DFT results

Task: estimate the r2SCAN result for FeRhS4 (space group P21/c).
Answer: average on-site plus induced spin moment μ_s per Fe 0.84 μB

Q: What does r2SCAN give for CoCrLi2O4 (space group P2/m)?
A: The average on-site plus induced spin moment μ_s per Cr is 2.95 μB.

Q: What does r²SCAN+U give for CoFeF4 (space group P21/c)?
A: The average on-site plus induced spin moment μ_s per Co is 3 μB and the average on-site plus induced spin moment μ_s per Fe is 4 μB.

Q: What does r2SCAN give for Co4SnZr (space group F-43m)?
A: The average on-site plus induced spin moment μ_s per Co is 1.5 μB.

Task: estimate the r²SCAN+U result for O10P2SrV2 (space group Fdd2).
Answer: average on-site plus induced spin moment μ_s per V 1 μB

Task: estimate the r2SCAN result for double perovskite Ba2MnO6Re.
Answer: average on-site plus induced spin moment μ_s per Mn 3.99 μB

Task: estimate the r2SCAN result for CrHf4Zn3 (space group P4/mmm).
Answer: average on-site plus induced spin moment μ_s per Cr 1.36 μB

Q: What does r²SCAN+U give for MnPtSbO6 (space group C2/c)?
A: The average on-site plus induced spin moment μ_s per Mn is 4 μB.

Task: estimate the r2SCAN result for CoZr4 (space group I4/m).
Answer: average on-site plus induced spin moment μ_s per Co 1.38 μB

Task: estimate the r²SCAN+U result for Sr2FeAlO5 (space group Cmc21).
Answer: average on-site plus induced spin moment μ_s per Fe 5 μB

Task: estimate the r2SCAN result for FeMn4V5 (space group P4/mmm).
Answer: average on-site plus induced spin moment μ_s per Fe 2.45 μB

Task: estimate the r²SCAN+U+rVV10 result for Cs2WSCl5 (space group I4mm).
Answer: average on-site plus induced spin moment μ_s per W 1 μB

Q: What does r2SCAN give for Cr2O5 (space group Pmmn)?
A: The average on-site plus induced spin moment μ_s per Cr is 0.75 μB.

Q: What does r2SCAN give for AgF6KRb (space group Cm)?
A: The average on-site plus induced spin moment μ_s per Ag is 1 μB.

Q: What does r²SCAN+U+rVV10 give for Br8CsGe2Mn (space group P-1)?
A: The average on-site plus induced spin moment μ_s per Mn is 4 μB.

Q: What does r²SCAN+U give for Cu2NiO4 (space group Fdd2)?
A: The average on-site plus induced spin moment μ_s per Ni is 2 μB.

Q: What does r²SCAN+U+rVV10 give for C2MnO6 (space group R-3)?
A: The average on-site plus induced spin moment μ_s per Mn is 3 μB.

Q: What does r2SCAN give for Cu2Mg7O9 (space group P-1)?
A: The average on-site plus induced spin moment μ_s per Cu is 0.89 μB.

Q: What does r2SCAN give for NiIr2Pt (space group Pmm2)?
A: The average on-site plus induced spin moment μ_s per Ni is 0.77 μB.

Task: estimate the r2SCAN result for NbO6ScTa (space group P42nm).
Answer: average on-site plus induced spin moment μ_s per Nb 1 μB

Task: estimate the r²SCAN+U result for CeCoF8Li2 (space group Cmmm).
Answer: average on-site plus induced spin moment μ_s per Co 3 μB

Q: What does r2SCAN give for IrPV (space group Pnma)?
A: The average on-site plus induced spin moment μ_s per V is 1.86 μB.

Task: estimate the r²SCAN+rVV10 result for Cl12MnY7 (space group R-3).
Answer: average on-site plus induced spin moment μ_s per Mn 2 μB

Task: estimate the r2SCAN result for Ir4Mg3V (space group P4/mmm).
Answer: average on-site plus induced spin moment μ_s per V 0.48 μB

Q: What does r2SCAN give for Mn2V3W (space group P4/mmm)?
A: The average on-site plus induced spin moment μ_s per Mn is 2.55 μB.

Task: estimate the r²SCAN+U result for FeIn2SnO6 (space group P1).
Answer: average on-site plus induced spin moment μ_s per Fe 4 μB

Task: estimate the r2SCAN result for FeNbRhZn (space group F-43m).
Answer: average on-site plus induced spin moment μ_s per Fe 1.62 μB

Q: What does r²SCAN+U+rVV10 give for MnAl2I6Br2 (space group C2/m)?
A: The average on-site plus induced spin moment μ_s per Mn is 5 μB.

Task: estimate the r2SCAN result for AgAu4Ti (space group Pmmm).
Answer: average on-site plus induced spin moment μ_s per Ti 0.97 μB

Task: estimate the r²SCAN+U result for F8Fe2Hf (space group I-42m).
Answer: average on-site plus induced spin moment μ_s per Fe 4 μB

Q: What does r2SCAN give for VNi3Al2 (space group P4/mmm)?
A: The average on-site plus induced spin moment μ_s per V is 2.3 μB.

Q: What does r²SCAN+U give for LaO8P2V (space group C2)?
A: The average on-site plus induced spin moment μ_s per V is 2 μB.